Computed values

PBE+D3(BJ) gives ZrCl4 in P2/c (remark: doubtful) a volume of the conventional unit cell of 278.1 Å³, a number of atoms in the cell of 10 and a volume per atom of 27.81 Å³. DFT (PBE) gives Rh3CeB2 in P6/mmm a unit-cell volume (Z = 1) of 80.70 Å³ and a volume per atom of 13.45 Å³. DFT (PBE) predicts that InTlS2-II in R-3m has a volume of the unit cell (hexagonal axes, 12 atoms) of 300.9 Å³ and a volume per atom of 25.07 Å³. DFT (PBE) predicts that SnZn2O4 in Pbam has a unit cell volume (14 atoms) of 169.4 Å³ and a volume per atom of 12.10 Å³.